Calculated properties

ordered InSb₀.₅As₀.₅ [P3m1] by SCAN -> unit cell volume 126.0 Å³, number of atoms in the cell 4
MgSc₂Ag [Fm3̄m] by r2SCAN+SOC -> unit cell volume (16 atoms) 340.5 Å³, volume per atom 21.28 Å³
TlScSe₂ [P3̄m1] by r2SCAN+rVV10 -> unit cell volume (Z = 1) 103.8 Å³, volume per atom 25.96 Å³
PdSeS [P2₁/c] by PBEsol -> unit cell volume 236.3 Å³, number of formula units Z 4
Ti2RuFe2IrZnGa [I212121] by MACE-MPA-0 (machine-learned potential) -> unit cell volume 434.5 Å³, number of atoms in the cell 32, volume per atom 13.58 Å³
MoRuP [P-62m] by HSE06 -> unit cell volume (Z = 3) 119.3 Å³
HfTiNS [P6₃mc] by PBEsol -> unit cell volume 103.6 Å³, number of formula units Z 2
V6ZnIn [P4/mmm] by r2SCAN -> unit cell volume (Z = 1) 118.7 Å³
Sc₂NiZn [P4/mmm] by r2SCAN -> unit cell volume (Z = 1) 67.84 Å³, volume per atom 16.96 Å³
CaY₂HfSe₆ [C2/m] by r2SCAN+rVV10 -> unit cell volume 1088 Å³, number of atoms in the cell 40
CaCo2SnO6 [R32] by PET-OMat-S (machine-learned potential) -> unit cell volume (hexagonal axes) 309.5 Å³, number of formula units Z 3
V₅Ag [Cmmm] by r2SCAN+rVV10 -> unit cell volume 165.6 Å³, number of atoms in the cell 12
MnTe [Fm-3m] by PBEsol (remark: not the ground state) -> unit cell volume (Z = 4) 174.3 Å³
Sn2CdTe3 [Fmmm] by HSE06 -> unit cell volume (24 atoms) 738.0 Å³, volume per atom 30.75 Å³
InAuPdSn [P3m1] by PBEsol -> unit cell volume (4 atoms) 83.23 Å³
ordered Ge₀.₅Si₂.₅C [R3m] by PBEsol -> unit cell volume (hexagonal axes) 344.6 Å³, number of atoms in the cell 24